| crystal | symmetry | system | theory | remark | result |
|---|---|---|---|---|---|
| triclinic GaPO₃S | P1 | negative charge carriers (e⁻) | HSE06 + SOC | - | Seebeck coefficient at 300 K (doping 1e+18 per cm³) -402 μV/K; Seebeck coefficient at 300 K (doping 1e+19 per cm³) -212 μV/K; Seebeck coefficient at 300 K (doping 1e+20 per cm³) -68 μV/K |
| tetragonal InO (indium(II) oxide) | I4/mmm | p-type carriers | HSE06 + SOC | - | Seebeck coefficient at 300 K (doping 1e+18 per cm³) 530 μV/K; Seebeck coefficient at 300 K (doping 1e+19 per cm³) 333 μV/K; Seebeck coefficient at 300 K (doping 1e+20 per cm³) 148 μV/K; Seebeck coefficient at 300 K (doping 1e+21 per cm³) 34 μV/K |
| monoclinic Bi₇O₅F₁₁ | C2 | negative charge carriers (e⁻) | HSE06 + SOC | - | Seebeck coefficient at 300 K (doping 1e+18 per cm³) -605 μV/K; Seebeck coefficient at 300 K (doping 1e+19 per cm³) -407 μV/K; Seebeck coefficient at 300 K (doping 1e+20 per cm³) -216 μV/K; Seebeck coefficient at 300 K (doping 1e+21 per cm³) -69 μV/K |
| orthorhombic Ba₂MgAs₂ | Cmc2₁ | p-type carriers | r²SCAN + SOC | The undoped crystal's own electrons and holes change the coefficient by 10 μV/K or more up to 10¹⁸ per cm³ at 900 K, and the second set's often at heavier doping and lower temperature too. Those values hang on the gap, and on giving electrons and holes the same relaxation time. r2SCAN usually makes a gap too narrow. HSE06 gives these bands a gap of 1.40 eV | Seebeck coefficient at 300 K (doping 1e+18 per cm³) 448 μV/K; Seebeck coefficient at 300 K (doping 1e+19 per cm³) 258 μV/K; Seebeck coefficient at 300 K (doping 1e+20 per cm³) 112 μV/K; Seebeck coefficient at 300 K (doping 1e+21 per cm³) 38 μV/K |
| monoclinic SnN₂S₂ | C2/m | negative charge carriers (e⁻) | HSE06 + SOC | - | Seebeck coefficient at 300 K (doping 1e+18 per cm³) -594 μV/K; Seebeck coefficient at 300 K (doping 1e+19 per cm³) -396 μV/K; Seebeck coefficient at 300 K (doping 1e+20 per cm³) -201 μV/K; Seebeck coefficient at 300 K (doping 1e+21 per cm³) -40 μV/K |
| KLiBeF4 | P63 | electrons | HSE06 + SOC | - | Seebeck coefficient at 300 K (doping 1e+18 per cm³) -438 μV/K; Seebeck coefficient at 300 K (doping 1e+19 per cm³) -245 μV/K; Seebeck coefficient at 300 K (doping 1e+20 per cm³) -87 μV/K |
| monoclinic YBi₂InO₆ | P2₁/c | negative charge carriers (e⁻) | HSE06 + SOC | - | Seebeck coefficient at 300 K (doping 1e+18 per cm³) -620 μV/K; Seebeck coefficient at 300 K (doping 1e+19 per cm³) -422 μV/K; Seebeck coefficient at 300 K (doping 1e+20 per cm³) -227 μV/K; Seebeck coefficient at 300 K (doping 1e+21 per cm³) -63 μV/K |
| Tl3BSe3 | P21/m | holes | r²SCAN + SOC | The undoped crystal's own electrons and holes change the coefficient by 10 μV/K or more up to 10¹⁸ per cm³ at 900 K, and the second set's often at heavier doping and lower temperature too. Those values hang on the gap, and on giving electrons and holes the same relaxation time. r2SCAN usually makes a gap too narrow. HSE06 gives these bands a gap of 1.10 eV | Seebeck coefficient at 300 K (doping 1e+18 per cm³) 481 μV/K; Seebeck coefficient at 300 K (doping 1e+19 per cm³) 285 μV/K; Seebeck coefficient at 300 K (doping 1e+20 per cm³) 109 μV/K; Seebeck coefficient at 300 K (doping 1e+21 per cm³) 36 μV/K |
| stibnite diantimony trisulfide | Pnma | negative charge carriers (e⁻) | HSE06 + SOC | - | Seebeck coefficient at 300 K (doping 1e+18 per cm³) -527 μV/K; Seebeck coefficient at 300 K (doping 1e+19 per cm³) -330 μV/K; Seebeck coefficient at 300 K (doping 1e+20 per cm³) -146 μV/K; Seebeck coefficient at 300 K (doping 1e+21 per cm³) -17 μV/K |
| tetragonal Ag₆GeO₄(SO₄) | I4₁/amd | negative charge carriers (e⁻) | r²SCAN + SOC | The undoped crystal's own electrons and holes change the coefficient by 10 μV/K or more up to 10¹⁹ per cm³ at 300 K, up to 10²⁰ at 600 K and up to 10²⁰ at 900 K, and the second set's often at heavier doping and lower temperature too. Those values hang on the gap, and on giving electrons and holes the same relaxation time. r2SCAN can close a real gap. HSE06 gives these bands a gap of 0.78 eV | Seebeck coefficient at 300 K (doping 1e+18 per cm³) -49 μV/K; Seebeck coefficient at 300 K (doping 1e+19 per cm³) -75 μV/K; Seebeck coefficient at 300 K (doping 1e+20 per cm³) -82 μV/K |
| tetragonal Cs₂HgO₂ | I4/mmm | negative charge carriers (e⁻) | r²SCAN + SOC | - | Seebeck coefficient at 300 K (doping 1e+18 per cm³) -630 μV/K; Seebeck coefficient at 300 K (doping 1e+19 per cm³) -432 μV/K; Seebeck coefficient at 300 K (doping 1e+20 per cm³) -242 μV/K; Seebeck coefficient at 300 K (doping 1e+21 per cm³) -101 μV/K |
| La2Ti3O9 | P-1 | electrons | HSE06 + SOC | - | Seebeck coefficient at 300 K (doping 1e+18 per cm³) -667 μV/K; Seebeck coefficient at 300 K (doping 1e+19 per cm³) -468 μV/K; Seebeck coefficient at 300 K (doping 1e+20 per cm³) -270 μV/K; Seebeck coefficient at 300 K (doping 1e+21 per cm³) -70 μV/K |